DFT results

Formula & Symmetry & System & Method & Remark & Result \\
\hline
KTlPb₂Br₆ & R3 & - & DFT (PBEsol) & - & minimum optical phonon frequency ω_min at the Γ point (imaginary modes negative) 31.17 cm⁻¹; orientationally averaged electronic relative permittivity εr,∞ 4.617; long-wavelength index of refraction (isotropic average) 2.149 \\
Mg₂Ag₈In & Imm2 & - & DFT (r2SCAN) & - & average interband ε₂ between 800 and 2500 nm 39 \\
Sc₂ZrCo & P4/mmm & - & DFT (r2SCAN) & - & g(EF) 0.66 per eV per atom \\
Y₃MgIr₃Zn₂ & Amm2 & - & DFT (r2SCAN) & - & ρ × λ (worst axis) 24.0 ×10⁻¹⁶ Ω m² \\
IrPt₄ & R3̄m & - & DFT (r2SCAN) & - & Ir 5d projected DOS at the Fermi level (states/eV per Ir atom) 1.69; Pt 5d projected DOS at the Fermi level (states/eV per Pt atom) 1.47 \\
Gd2IrPb & P4/mmm & - & DFT (r2SCAN) & - & intraband plasma frequency 4.04 eV; root-mean-square Fermi velocity 5.87 ×10⁵ m/s; resistivity–mean free path product (ρλ) 19.6 ×10⁻¹⁶ Ω m²; smallest principal plasma frequency 1.77 eV; Drude plasma energy (maximum over directions) 4.79 eV; ρ × λ (best axis) 14.5 ×10⁻¹⁶ Ω m² \\
K2PaCl4F2 & C2/m & - & r²SCAN+rVV10 shifted to the HSE06 gap & - & direct absorption edge (α = 1 μm⁻¹) 4.43 eV; calculated absorption onset relative to the band gap 1.08 eV; direct absorption edge (α = 10 μm⁻¹) 7.06 eV; linear absorption coefficient (direct transitions, 589 nm) 0.00 per μm; ideal solar cell efficiency η (thickness L = 0.5 μm, direct absorption) 0.2 % \\
alpha-SnO & P4/nmm & - & r²SCAN+rVV10 & - & onset of interband transitions 2.26 eV; solar absorptance of an opaque sample 73 %; daylight transmission at 10 nm thickness 68 %; width of the photon-energy range with hyperbolic dispersion 0.00 eV; average interband ε₂ between 800 and 2500 nm 0.00 \\
URhIn & P-62m & - & DFT (r2SCAN) & - & electric field gradient Vzz at In 1.27 ×10²¹ V/m²; EFG asymmetry (In) 0.08; absolute value of the nuclear quadrupole coupling constant of indium 23.8 MHz; position of the highest-frequency peak in the indium NQR spectrum 3.96 MHz \\
LiCrSe₂(112̄0) surface & R3̄m & 11.0 Å film & r²SCAN+rVV10 & - & CBM depth below vacuum 4.8 eV \\
melt-quenched amorphous Co–Ta–Zr (73 at.% Co, 20 at.% Ta and 7 at.% Zr) & - & - & DFT (r2SCAN) & a learned potential made the glass & density ρ 10.98 g/cm^3; average coordination number Z 12.4; avg. bond length 2.644 Å; formation energy E_f 0.0140 eV/atom \\
RbTl2In3Cl6 & C2/m & - & r²SCAN+rVV10 & - & hull distance 94 meV/atom; energy of cohesion 3.01 eV/atom; density ρ 4.49 g/cm^3; E_form (SOC) -1.193 eV/atom \\
Na₄(AsO₄)(OH) & Pnma & - & hybrid DFT (HSE06) & - & calculated energy gap 5.5 eV \\
YNi₄In₆ & I4̄2m & - & r²SCAN with the coupling to phonons & - & r2SCAN electronic specific heat coefficient γ, including any spin-orbit correction 7.87 mJ/(mol K²) \\
Ca₂Pd₂Sn & Fdd2 & - & DFT (r2SCAN) & - & elastic constant C11 90.9 GPa; elastic constant C12 47.6 GPa; elastic constant C13 44.3 GPa; elastic constant C22 75.2 GPa; elastic constant C23 50.6 GPa; elastic constant C33 93.9 GPa \\
NaS2F2 & C2/m & - & hybrid DFT (HSE06) & - & minimum optical phonon frequency ω_min at the Γ point (imaginary modes negative) -159.2 cm⁻¹ \\